DFT-r2SCAN gives the nickel zinc germanide Ni<sub>5</sub>ZnGe<sub>3</sub> in No. 193 a volume of the unit cell (Z = 2) of 214.7 Å³.
DFT-r2SCAN gives NaMnMoO4F in C2/c a volume of the unit cell (Z = 4) of 447.0 Å³.
DFT-r2SCAN predicts that zinc aluminate spinel has a volume of the unit cell of 527.0 Å³, a number of formula units Z of 8 and a volume per atom of 9.410 Å³.
mBEEF predicts that B2 NiHf has a volume of the unit cell (2 atoms) of 30.77 Å³.
DFT-r2SCAN predicts that CaPd8Zn4 in I4/mmm has a volume of the unit cell of 403.0 Å³ and a number of atoms in the cell of 26.
SevenNet-l3i5 (machine-learned potential) predicts that the titanium iron oxide TiFeO<sub>3</sub> in No. 63 has a volume of the unit cell of 202.6 Å³, a number of formula units Z of 4 and a volume per atom of 10.13 Å³.
MACE-MPA-0 (machine-learned potential) predicts that the silver zinc titanium oxide Ag<sub>2</sub>ZnTiO<sub>4</sub> in No. 164 has a volume of the unit cell of 102.5 Å³ and a number of atoms in the cell of 8.
DFT-r2SCAN gives the Sr-Pd-Cu-Ag compound Sr<sub>2</sub>Pd<sub>6</sub>CuAg<sub>3</sub> in No. 187 a volume of the unit cell (Z = 1) of 230.1 Å³ and a volume per atom of 19.18 Å³.
r2SCAN-L gives ZrTa<sub>2</sub>SiC<sub>4</sub> in No. 156 a volume of the unit cell (Z = 1) of 109.8 Å³.
MACE-MPA-0 (machine-learned potential) predicts that CsSi in I41/acd has a volume of the unit cell (Z = 32) of 2514 Å³ and a volume per atom of 39.28 Å³.
DFT-r2SCAN gives InPS<sub>4</sub> in No. 82 a volume of the unit cell of 298.2 Å³ and a number of formula units Z of 2.
DFT (LDA) predicts that the Ba-Mg-Pd compound BaMgPd<sub>2</sub> in No. 166 has a volume of the unit cell (hexagonal axes, Z = 3) of 281.2 Å³.